Formula; Symmetry; Case; Method; Remark; Result
baddeleyite-type HfO2; -; pair made of strontium replacing hafnium and indium replacing hafnium; r2SCAN meta-GGA; the host may rearrange around In_Hf–Sr_Hf(-1); metastable transition level above valence band (-1/-2) 0.72 eV
m-ZrO2; -; pair made of a zirconium-site vacancy and hafnium replacing zirconium; HSE06 hybrid DFT; Hf_Zr–v_Zr can rearrange into a lower defect; "metastable transition level above valence band (-2/-3) 2.24 eV; metastable transition level below conduction band (-2/-3) 2.96 eV; metastable transition level above valence band (-3/-4) 1.66 eV; metastable transition level below conduction band (-3/-4) 3.55 eV"
β-Si3N4; P6_3/m; pair made of phosphorus replacing silicon and phosphorus replacing silicon; HSE06 hybrid DFT; -; "metastable transition level above valence band (-1/-2) 4.29 eV; metastable transition level below conduction band (-1/-2) 1.48 eV"
hexagonal GaN; -; pair made of a nitrogen-site vacancy and oxygen replacing nitrogen; HSE06 hybrid DFT; -; "metastable transition level above valence band (+4/+3) 0.12 eV; metastable transition level below conduction band (+4/+3) 3.08 eV"
hafnon (HfSiO4); -; pair made of a silicon-on-hafnium antisite defect and nitrogen replacing oxygen; r2SCAN meta-GGA; -; "metastable transition level above valence band (+3/+2) 1.05 eV; metastable transition level above valence band (+2/+1) 1.07 eV"
ordered Hf0.5Zr0.5O2; Pc; oxygen–hafnium divacancy, ordered alloy structure; r2SCAN meta-GGA; v_Hf–v_O(-6) may not be converged; metastable transition level above valence band (-5/-6) 4.65 eV
hexagonal La2O3; -; pair made of a lanthanum-site vacancy and strontium replacing lanthanum; r2SCAN meta-GGA; the host may rearrange around Sr_La–v_La(0); metastable transition level above valence band (0/-1) 0.60 eV
sinoite (Si2N2O); -; oxygen-on-nitrogen antisite defect; HSE06 hybrid DFT; -; "metastable transition level above valence band (+1/0) 4.67 eV; metastable transition level below conduction band (+1/0) 1.94 eV; metastable transition level above valence band (0/-1) 4.44 eV; metastable transition level below conduction band (0/-1) 2.17 eV; metastable transition level above valence band (-1/-2) 6.38 eV; metastable transition level below conduction band (-1/-2) 0.22 eV"